First-principles data

Crystal, Symmetry, Case, Method, Remark, Result
Ba7Sr8LaO16, R-3m, -, r2SCAN0, -, magnetic moment 0.0 Bohr magnetons per atom
Fm-3m LaP(100) on Pnma SrZrO3(010), -, -, r2SCAN+rVV10, -, work of separation W_sep 2.04 J m⁻²; shortest distance across the interface 2.56 Å; interface dipole barrier 1.04 eV
MgY2Te4, C2/m, "(001) surface, 13.1 Å film", HISS, -, theoretical VBM–CBM gap 0.9 eV
C15H15Hf, P63/m, -, r2SCAN+rVV10, -, modulus of the Hf atomic spin moment with SO coupling 0.34 μ_B; total spin moment (SOC included) 1.00 μB per formula unit
Ag2BiSbSe4, Imma, "Bi_Sb center, under the most favorable growth conditions for the defect", r2SCAN with HSE06 band edges, "Its formation energy is below zero at every Fermi level, so either the crystal takes up this defect in bulk, or a competing phase that would limit it isn't listed", ΔHf (EF = E_VBM + Eg/2) -0.13 eV
Zr5Te4, I4/m, -, r²SCAN, -, partial DOS of Zr 4d states at EF per eV and Zr atom 0.96; partial DOS of Te 5s states at EF per eV and Te atom 0.007; partial DOS of Te 5p states at EF per eV and Te atom 0.11
Rb2NbCl6, Fm-3m, -, r2SCAN+rVV10, -, magnetic moment 0.1 Bohr magnetons per atom
RuOs2O6, Pnnm, -, r²SCAN, -, theoretical density 10.04 g cm⁻³; energy relative to competing phases -1 meV/atom; E_coh per atom 5.51 eV atom⁻¹; DOS at EF 0.33 per eV per atom